First-principles data

r²SCAN predicts that C on O's site next to Ta on Hf's site in monoclinic HfO2 in P21/c (remark: the host may rearrange around C_O–Ta_Hf(+5); C_O–Ta_Hf(+5) may not be converged) has a pairing energy (positive = bound) for (C(O)-Ta(Hf))^5+ from C(O)^4+ + Ta(Hf)^+ of -0.78 eV.

r²SCAN predicts that tetragonal TaLiNaCsS4 in I-4 (at 2 GPa) has a dilatation ΔV/V of -6.771 %.

r2SCAN+rVV10 with HSE06 band edges gives R-3m CuInO2(01-12) on a Pnma Mg2SiO4(100) substrate a valence band offset Ev(CuInO2) − Ev(Mg2SiO4) of 1.84 eV and a conduction band offset Ec(CuInO2) − Ec(Mg2SiO4) of -3.26 eV.

r2SCAN+U predicts that Tl4PuO5 in I4/m has an occupation n_5f per Pu atom of 4.7, an occupied Pu 5f band centre relative to the VBM of -2.26 eV, an occupation n_2p per O atom of 4.6 and an occupied O 2p band centre relative to the VBM of -2.75 eV.

r²SCAN predicts that triclinic ordered Hf0.25Zr0.75O2 in P-1 has a phonon free energy at 50 K of 69 meV/atom, a phonon free energy at 100 K of 68 meV/atom, a phonon free energy at 200 K of 61 meV/atom, a phonon free energy at 298 K of 47 meV/atom, a phonon free energy at 600 K of -33 meV/atom and a phonon free energy at 1000 K of -194 meV/atom.

r2SCAN+rVV10 gives 1T-Gd2CCl2 in P-3m1 (at 600 K) a κph ∥ a of 4.0 W/m·K, a lattice thermal conductivity κl in the b direction of 4.0 W/m·K and a lattice part of the thermal conductivity along c of 0.73 W/m·K.

Experiment gives NaNi4(CO3)3(OH)3·3H2O (P63) a density of 3.18 g/cm³ (kambaldaite). r2SCAN+U+rVV10 predicts that kambaldaite (NaNi4(CO3)3(OH)3·3H2O) has a modulus of rigidity (G) of 38.5 GPa, a modulus of elasticity of 97.7 GPa, a Poisson ratio of 0.27, a mass per unit volume of 3.26 g/cm^3, a bulk modulus (K) of 70.6 GPa and an A^U of 0.13.

r2SCAN+rVV10 with HSE06 band edges predicts that Fe on Zn's site in Sr2ZnBiP in P21/m (in the growth that favours it most) has a ΔEf(q = 0) with the Fermi energy at the VBM of 0.94 eV and a ΔEf(q = -1) with the Fermi energy at the VBM of 1.59 eV.

r²SCAN gives rhombohedral Rh4Hf3 in R-3 a DOS at the Fermi level (SOC included) of 0.59 per eV per atom and a cohesion energy calculated with SO coupling of 6.52 eV atom⁻¹.

r2SCAN+U gives the random-alloy phase of Sr2V0.5Mn0.5O4 in I4/mmm an enthalpy of formation of -2.88 eV atom⁻¹.

r2SCAN+rVV10 gives In3SbSe6 in P21/m an electric field gradient (EFG) Vzz at antimony nuclei of -10.3 ×10²¹ V/m², an EFG asymmetry (Sb) of 0.18, a Sb NQCC (absolute value) of 135 MHz and a highest NQR transition frequency for Sb of 40.1 MHz.

r²SCAN predicts that rhombohedral Zn2Cu7Sc3 in R-3m has an enthalpy of formation of -0.25 eV atom⁻¹.

PBEsol+DMFT gives Fe substituting for Co in Ru2CoAl3 in I4/mmm (25% Fe) a largest lasting magnetic moment of any d shell in the paramagnetic regime of 1.950 μ_B and a max. d-shell μ_inst of 2.304 μ_B.

HSE06+D3 gives triclinic Na2Be4B4O11 in P1 a volume per atom of 9.3 Å³/atom.

PBEsol predicts that hexagonal In5PdY3 in P-62m (+1.5% uniaxial strain along [1-100], other dimensions held) has a DOS within ~0.2 eV of EF of 0.323 states/eV per atom, an E_strain of 2.118 meV/atom and a uniaxial stress σ (positive in tension) of 1.890 GPa.

r2SCAN with HSE06 band edges predicts that Mg vacancy in MgSiP2 in Pna21 (remark: further charges may be stable) has an E(−/2−) - E_VBM of 1.16 eV and an E_CBM - E(−/2−) of 1.38 eV.

r²SCAN predicts that the (101) surface of tetragonal MoLa2O6 in I41/acd (outermost layer O, subsurface a half layer of O, La and Mo) has a surface formation energy of 0.83 J/m^2.

r²SCAN gives tetragonal SnNi2In in P4/mmm a volume per atom of 15.3 Å³/atom.

r2SCAN+U+rVV10 predicts that tetragonal MnCa2O3Cl in P4/nmm has an enthalpy of formation of -2.75 eV atom⁻¹.

r²SCAN gives tetragonal MgScCa2O in P4/mmm an unscreened Drude ħω_p of 2.82 eV, a lowest of the three principal unscreened plasma energies of 2.36 eV, a lowest volume plasmon energy Ep of 8.09 eV, a −ε1/ε2 at 633 nm of 0.12, a total solar absorptance of an opaque surface of 50 % and a visible transmittance T_vis at a film thickness of 10 nm of 43 %.

r²SCAN gives the (110) surface of orthorhombic Al2Ag3Ba in Cmcm (outermost layer Ba, subsurface 2 Al) a work function of 2.38 eV.

r²SCAN predicts that the (101) surface of tetragonal CoFe7 in P4/mmm (outermost layer a half layer of Fe, subsurface 2 Fe and FeCo) has a surface relaxation Δz of the outer Fe atoms (relative to the slab center, outward positive) of -0.20 Å.

r²SCAN gives orthorhombic AgCaGe in Imm2 an Im ε_inter at ħω = 3 eV of 16 and an Im ε_inter at ħω = 5 eV of 5.4.

r²SCAN predicts that Zr12ZnIn3 in P4/mmm has a L* (CIELAB colour) of 80, a color coordinate a* of 0.00, a CIE 1976 b* coordinate of 4 and a CIELAB chroma C* of 4.

r²SCAN gives Heusler SnVFe2 a magnitude of the Fe spin magnetic moment with spin-orbit coupling of 2.21 μ_B.

r²SCAN gives trigonal AlGaAsSb in P3m1 (-1.2% biaxial strain in the (0001) plane) a volume per atom of 25.3 Å³/atom.

AMSET (on r2SCAN's bands) predicts that monoclinic In4Sc2Na3K3O12 in C2/m (wavelength: 248, thickness: 2000, diameter: 50, bias: 3, gap: HSE06, bands: semilocal) has a photodiode electron mobility μn of 104.5 cm²/(V s) and a μp in the photodiode of 3.8 cm²/(V s).

PBEsol gives tetragonal MgBa2F6 in I4/mmm (+0.75% biaxial strain in the (001) plane) an E_strain of 0.590 meV/atom and a mean in-plane stress σ∥ (positive = tensile) of 0.848 GPa.

r2SCAN+rVV10 predicts that monoclinic Ba3Ge2N2 in P21/m has a modulus of rigidity (G) of 24.1 GPa, a modulus of elasticity of 61.7 GPa, a Poisson ratio of 0.28, a mass per unit volume of 5.43 g/cm^3, a bulk modulus (K) of 46.3 GPa and an A^U of 0.53.

r²SCAN predicts that Sc3MgPd4 in R-3m has an occupation n_3d per Sc atom of 1.8, a barycentre of the filled part of the Sc 3d band referenced to the Fermi energy of -2.46 eV, an occupation n_4d per Pd atom of 9.3 and a barycentre of the filled part of the Pd 4d band referenced to the Fermi energy of -3.59 eV.

HSE06 gives a native nitrogen interstitial in orthorhombic AlGa2N3 in Imm2 an E(2+/+) - E_VBM of 0.27 eV, an E_CBM - E(2+/+) of 3.50 eV, an E(+/0) - E_VBM of 2.31 eV, an E_CBM - E(+/0) of 1.46 eV, an E(0/−) - E_VBM of 2.63 eV and an E_CBM - E(0/−) of 1.14 eV.

PBEsol gives monoclinic Cs4SiCN4 in C2/m a lowest zone-centre optic mode frequency (negative when imaginary) of 34.74 1/cm.